Calculated properties

Formula, Space group, Method, Result
tetragonal SrLa3Zn4, P4/mmm, r2SCAN, resistivity–mean free path product along the worst axis 20.0 ×10⁻¹⁶ Ω m²; degree of spin polarization of the current -1 %
monoclinic ScZr6Rh2, C2/m, r2SCAN, resistivity–mean free path product along the worst axis 24.8 ×10⁻¹⁶ Ω m²
Ag4Ga2Al, P-1, r2SCAN, resistivity–mean free path product along the worst axis 14.3 ×10⁻¹⁶ Ω m²
tetragonal Pd5GaSb, P4/mmm, r2SCAN, resistivity–mean free path product along the worst axis 39.2 ×10⁻¹⁶ Ω m²